MS-PBEl gives ScHfAg (P21/m, #11) a DOS near E_F (about ±0.4 eV) of 0.832 states/eV per atom.
r²SCAN predicts that a dilute Co solute in Ti4CN3 (Pm-3m) (remark: it replaces Ti) has an E_sol at the solubility limit of 1.71 eV, a misfit volume ΔV of -0.4 Å³ per solute atom and a solute magnetic moment of 2.0 Bohr magnetons.
r²SCAN+rVV10 predicts that La3TeI7 (P3m1, #156) has an energy above the convex hull of 96 meV per atom, an atomisation energy per atom of 4.00 eV/atom, a ρ of 4.70 g cm⁻³ and a SOC-corrected formation energy of -1.680 eV/atom.
PBEsol gives ZrCuIn5 (P4/mmm, #123) an electron-phonon resistivity at 300 K of 36.0 μΩ cm.
r²SCAN predicts that the (110) surface of Fe5WSi4 (P4/mmm) (3.8 Å film) (remark: doubtful: it includes the strain energy of another functional's geometry) has a surface energy of 2.15 J m⁻².
r²SCAN predicts that the (011) surface of SrZr(PO4)2 (P-1, #2) (O (out of 3 O) termination above 2 O (out of 3 O) and O, from the bulk band edges) has a surface ionization potential (IP) of 8.24 eV.
HSE06 predicts that Ba2BiAsO6 (R-3) (on the lattice of Ba2BiSbO6) (remark: doubtful) has a calculated minimum direct band gap of 3.338 eV and a harmonic mean of the directional hole effective masses of 0.682 mₑ.
r²SCAN+rVV10 predicts that Fm-3m Al(111) on R-3 ZnPdF6(01-12) (remark: this method failed a lab check: work of separation) has a work of separation W_sep of 4.83 J m⁻².
an optimally tuned hybrid with spin-orbit coupling gives cadmium silicon phosphide (I-42d, #122) (r2SCAN-optimized structure) a calculated minimum direct energy gap of 2.08 eV. Experimentally, CdSiP2 (I-42d) has a smallest direct gap of 2.65 eV (chalcopyrite, 293 K, thermoreflectance).
r²SCAN shifted to the HSE06 gap predicts that KAg2YF6 (R3) has a refractive index in the long-wavelength limit of 1.52, an ε_inf of 2.30, an index of refraction at 589 nm of 1.53, a Δn(λ → ∞) of 0.003, a birefringence (λ = 589 nm) of 0.003 and a V-number of 61.
r²SCAN gives the (130) surface of Li2Ba4Cd3P6 (Cmcm, #63) (remark: perhaps lowered by a distortion) a surface energy of 0.63 J m⁻².
r²SCAN with HSE06 band edges gives substitutional nitrogen on the oxygen site (N_O) in dicalcium aluminate (Fmmm, #69) (16n position, fractional coordinates 0.22, 0, 0.11) a ZPL energy for electron capture by the 0 charge state of 3.08 eV, a reorganization energy for electron capture by the q = 0 defect of 1.27 eV, a mean phonon energy ħω for electron capture at q = 0 of 67 meV, a lower bound on the Huang–Rhys factor S for electron capture in charge state 0 of 18.9 and a vertical emission energy for radiative electron capture by the 0 state of 1.81 eV.
r²SCAN with hybrid band edges gives amorphous AlLaO3 on GaN (remark: a learned potential made the glass) a valence band offset (hole barrier) of 0.904 eV.
r²SCAN+rVV10 predicts that Ba2Au4SnBi3 (P-4m2, #115) has a perceptual lightness L* of 78, an a* value of 0.00, a CIELAB b* (+ yellow, − blue) of 5 and a chroma in the CIE L*a*b* colour space of 5.
r²SCAN gives BaSr3Ge2 (Pmc21) an energy above the convex hull of 4 meV per atom, an atomisation energy per atom of 3.18 eV/atom and a ρ of 4.30 g cm⁻³.
r²SCAN predicts that Ti4MnFe (P4/mmm) has a T_MFA of 1040 K and a Weiss temperature of 993 K.
HSE06 predicts that Nd2H2I3Br (P3m1, #156) (remark: 4f levels left out) has a calculated energy gap of 3.83 eV.
vdW-DF3-opt2 predicts that cubic silicon diphosphide has an enthalpy of formation of -0.17 eV/atom.
HSE06 gives the (10-11) surface of Ba3GdInS6 (R-3c, #167) (half a plane of In termination above S, from the bulk band edges) a surface electron affinity (EA) of 2.76 eV.
r²SCAN gives LaRhS3 (Pnma, #62) a dimensionless Fröhlich coupling strength for electrons of 0.920, an electron polaron binding energy of 21 meV, a m*_pol (electron) of 1.0 mₑ, a Frohlich coupling strength for holes of 0.954, an E_b (hole polaron) of 22 meV and a polaronic hole mass of 1.2 mₑ.
r²SCAN+rVV10 gives C16H16Cl2N2O3 (P-1, #2) a mean atomic volume of 9.9 Å^3/atom.
r²SCAN+U+rVV10 gives Co(HSeO3)2·2H2O (P21/c, #14) a number of electrons in occupied 2p states per O atom of 4.9 and a normalized first moment of the occupied O 2p projected density of states about the VBM of -3.83 eV.
PET-OMat-S (machine-learned potential) predicts that a neutral Rb vacancy (site 2 of 3) in Rb3BiF6 (R3) (30-atom cell, from the pure elements) has a formation energy of 4.34 eV.
r²SCAN+U+rVV10 predicts that Li2Mn3I8 (R-3m, #166) has an electron effective mass of 1.90 mₑ.
r²SCAN predicts that TmV17B36 (Cmmm, #65) has an enthalpy of formation of -0.76 eV/atom.
r²SCAN predicts that Ni5Zn4 (I4/mmm, #139) has a bulk modulus B_0 of 161 GPa.
r²SCAN gives Nb3Rh2In3 (P-62m, #189) an elastic tensor component C11 of 241 GPa, an elastic tensor component C12 of 127 GPa, an elastic tensor component C13 of 107 GPa, an elastic tensor component C33 of 281 GPa and an elastic tensor component C44 of 76.8 GPa.
HSE06 gives SrLaVO4 (Fmm2, #42) (remark: doubtful: it includes the strain energy of another functional's geometry) a ΔE relative to Cmmm of 4.32 meV per atom.
r²SCAN gives Ba3Pd3Zn (Cmcm, #63) an enthalpy of formation of -0.54 eV/atom.
GW (G0W0 from r²SCAN) predicts that Zn2TiO4 (P4322) has a calculated minimum direct energy gap of 4.57 eV, a renormalisation factor Z at the valence-band maximum of 0.76, a quasiparticle residue at the bottom of the conduction band of 0.75, a calculated band-gap energy (incl. SOC) of 4.56 eV and a calculated minimum vertical band gap in the presence of SOC of 4.56 eV. When Zn2TiO4 (cubic inverse spinel, Fd-3m) is measured, the optical gap is 3.44 eV (direct Tauc plot, phase assigned within multiphase powder, diffuse reflectance Tauc plot) and the optical gap is 3.56 eV (direct Tauc plot, phase assigned within multiphase powder, diffuse reflectance Tauc plot).
HSE06 predicts that the O 1s core level of pyrochlore Bi2Sn2O7 (Fd-3m) has a VBM-referenced binding energy (BE) of 526.74 eV.
r²SCAN gives Cs3BiSb2O6 (P-3m1, #164) a number of electrons in occupied 5p states per Cs atom of 5.9, a normalized first moment of the occupied Cs 5p projected density of states about the VBM of -7.96 eV, a number of electrons in occupied 6s states per Bi atom of 1.8, a normalized first moment of the occupied Bi 6s projected density of states about the VBM of -8.86 eV, a number of electrons in occupied 6p states per Bi atom of 1.3 and a normalized first moment of the occupied Bi 6p projected density of states about the VBM of -4.71 eV.